crystal & space group & theory & remark & result \\
\hline
In7 Te10 & R32 & DFT-r2SCAN & - & unit cell volume (hexagonal axes) 3877 Å³; number of atoms in the cell 102 \\
In1 Mg2 & P$\bar{6}$2m & PET-MAD-S 1.6 (machine-learned potential) & doubtful: it relaxed to a cell whose proportions differ from the given one's by over 8% & unit cell volume (9 atoms) 200.9 Å³ \\
Al2 Y1 & P6/mmm & DFT-r2SCAN & - & unit cell volume 62.97 Å³; number of formula units Z 1 \\
ScGe2SbTe5 & P3m1 & DFT (LDA) & - & unit cell volume (Z = 1) 252.8 Å³ \\
Co1 Ta1 & Pm$\bar{3}$m & PET-OMat-S (machine-learned potential) & not the ground state & unit cell volume (Z = 1) 29.11 Å³; volume per atom 14.56 Å³ \\
Pd3 Rh1 & Cmmm & PET-OMat-S (machine-learned potential) & - & unit cell volume 119.6 Å³; number of atoms in the cell 8; volume per atom 14.95 Å³ \\
F6 In1 Pd1 & P2$_{1}$/c & DFT-r2SCAN & - & unit cell volume (16 atoms) 222.1 Å³ \\
CaO2 & Immm & MACE-MPA-0 (machine-learned potential) & - & unit cell volume 78.81 Å³; number of formula units Z 2 \\
Ag1 Au1 Sn1 & I4mm & HISS & - & unit cell volume (6 atoms) 119.4 Å³ \\
LiHg6Cd & P4/mmm & DFT-PBEsol & - & unit cell volume 171.7 Å³; number of atoms in the cell 8; volume per atom 21.47 Å³ \\
Cl2 Hg1 Pb2 Se2 & C2/m & DFT-PBEsol & - & unit cell volume (14 atoms) 426.8 Å³ \\
Co1 Mg1 P4 W2 & P6$_{3}$/mmc & r2SCAN+rVV10 & - & unit cell volume (Z = 2) 232.5 Å³; volume per atom 14.53 Å³ \\
Ba1 Bi1 & C2/m & SG4 & - & unit cell volume 322.3 Å³; number of atoms in the cell 8 \\
MoVC2 & P-3m1 & SevenNet-0 (machine-learned potential) & - & unit cell volume (4 atoms) 39.39 Å³ \\
Cu1 Na2 S4 Sb1 & I$\bar{4}$2m & DFT-HSE06 & - & unit cell volume 395.5 Å³; number of atoms in the cell 16; volume per atom 24.72 Å³ \\
Cu1 Hf1 Rb1 Te3 & Cmcm & DFT-HSE06 & - & unit cell volume 748.6 Å³; number of formula units Z 4 \\